DFT results

[r2SCAN] GdAsO3 [Cm, monoclinic] (remark: the magnetic order is undecided): magnetic moment = 2.33 μB per formula unit
[r2SCAN] BiLuO2 [R-3m, rhombohedral]: magnetic moment per formula unit = 0.00 μB
[PBEsol] VRbCsF2Br4 [I-4m2, tetragonal] (remark: another spin order may be lower): M_tot = 1.00 μB per formula unit
[r2SCAN] Pd2Ni3Fe [C2/m, monoclinic]: total magnetization per formula unit = 6.0 μ_B
[HSE06+D3] ZnCu2GeTe2S2 [Fmm2, orthorhombic]: total magnetic moment per formula unit = 0.00 μB
[SCAN] Fe2BaOS2 [Pmmn, orthorhombic] (remark: other calculations of this phase find no net moment): magnetic moment per formula unit = 8.00 μB
[LDA] CoMnTi2Sb2 [R3m, rhombohedral] (remark: another spin order may be lower): magnetic moment per formula unit = 1.96 μB
[r2SCAN] NdLi3As2 [P-3m1, trigonal] (remark: 4f moments left out): magnetic moment = 0.00 μB/formula unit